DFT results

Task: estimate the r2SCAN result for triclinic Sm2Zn(SO4)2(TeO3)2 (P-1).
Answer: elastic modulus c45 4.5 GPa, elastic modulus c46 -3.6 GPa and elastic modulus c56 9.6 GPa

Q: What does r2SCAN give for monoclinic SrCdB2O5 (C2/c)?
A: The elastic modulus c46 is 2.1 GPa.

Task: estimate the r2SCAN result for monoclinic lead zirconium titanium oxide (Pb3ZrTi2O9) (Cm).
Answer: elastic modulus c11 118 GPa, elastic modulus c12 66.2 GPa, elastic modulus c13 64.5 GPa, elastic modulus c22 250 GPa, elastic modulus c23 78.1 GPa and elastic modulus c33 232 GPa

Task: estimate the r²SCAN+rVV10 result for SbTe2Se6 (C2/m).
Answer: elastic modulus c44 12.1 GPa, elastic modulus c55 19.2 GPa, elastic modulus c66 17.5 GPa, elastic modulus c15 8.4 GPa, elastic modulus c25 5.9 GPa and elastic modulus c35 12.9 GPa

Q: What does r²SCAN+rVV10 give for orthorhombic ordered Hg0.75Cd0.25Te (Pmn21)?
A: The elastic modulus c11 is 60.5 GPa, the elastic modulus c12 is 37.0 GPa, the elastic modulus c13 is 28.4 GPa, the elastic modulus c22 is 60.2 GPa, the elastic modulus c23 is 28.8 GPa and the elastic modulus c33 is 72.7 GPa.

Task: estimate the r2SCAN result for orthorhombic Pd-Au-Ga compound PdAu2Ga3 (Pmc21).
Answer: elastic modulus c11 147 GPa, elastic modulus c12 99.0 GPa, elastic modulus c13 117 GPa, elastic modulus c22 185 GPa, elastic modulus c23 78.3 GPa and elastic modulus c33 148 GPa

Q: What does r2SCAN give for orthorhombic gallium chromium sulfide (GaCrS3) (Pnma)?
A: The elastic modulus c44 is 23.4 GPa, the elastic modulus c55 is 35.0 GPa and the elastic modulus c66 is 22.9 GPa.

Task: estimate the r²SCAN+U result for BaDyFe4O7 (P21).
Answer: elastic modulus c44 44.0 GPa, elastic modulus c55 34.0 GPa, elastic modulus c66 45.8 GPa, elastic modulus c15 -7.2 GPa, elastic modulus c25 -1.5 GPa and elastic modulus c35 2.7 GPa